Fe₇Mn in R3̄m by DFT-r2SCAN → total spin moment 22.25 μB per formula unit
Ir₃LaRa₄O₁₂ in C2/m by DFT-r2SCAN → total spin moment 0.00 μB per formula unit